We ran r2SCAN on orthorhombic Ag-Cu-Pt compound Ag<sub>2</sub>Cu<sub>4</sub>Pt [Imm2, orthorhombic] and found that its volume of the unit cell (14 atoms) is 193.0 Å³.
When L10 PdNi is calculated with PET-OMat-S (machine-learned potential), the volume of the unit cell (2 atoms) is 26.35 Å³.
We ran r2SCAN on monoclinic K-Au-Ga compound K<sub>4</sub>Au<sub>8</sub>Ga [C2/m, monoclinic] and found that its volume of the unit cell is 1308 Å³ and its number of formula units Z is 4.
When trigonal Zr-Pd-Au-Al compound Zr<sub>2</sub>PdAu<sub>3</sub>Al<sub>2</sub> [P3m1, trigonal] is calculated with r2SCAN, the volume of the unit cell (8 atoms) is 144.8 Å³ and the volume per atom is 18.11 Å³.